PET-OMat-S (machine-learned potential) run on tetragonal SrIBr in P4/nmm finished: unit cell volume (6 atoms) = 235.2 Å³
PBE run on InAl2P2N in P3m1 finished: unit cell volume = 114.6 Å³, number of formula units Z = 1, volume per atom = 19.10 Å³
PET-OMat-S (machine-learned potential) run on tetragonal TaTiRh2Cu8 in P-4m2 finished: conventional cell volume (Z = 1) = 154.6 Å³, volume per atom = 12.89 Å³
PBEsol run on trigonal Ta2WNb3C3N3 in P31m finished: unit cell volume = 126.6 Å³, number of formula units Z = 1
PBE run on NaW2S4 in P2/m finished: unit cell volume (7 atoms) = 137.1 Å³, volume per atom = 19.58 Å³
r²SCAN+U run on monoclinic Li3Ni2In3O8 in C2 finished: unit cell volume = 330.2 Å³, number of atoms in the cell = 32
SevenNet-l3i5 (machine-learned potential) run on hexagonal MoC in P6_3mc (remark: doubtful: it relaxed to a cell whose proportions differ from the given one's by over 8%) finished: cell volume = 179.3 Å³, number of atoms in the cell = 16, volume per atom = 11.21 Å³
EAM (force field) run on orthorhombic PtAg in Pmmn finished: unit cell volume = 62.03 Å³, number of atoms in the cell = 4, volume per atom = 15.51 Å³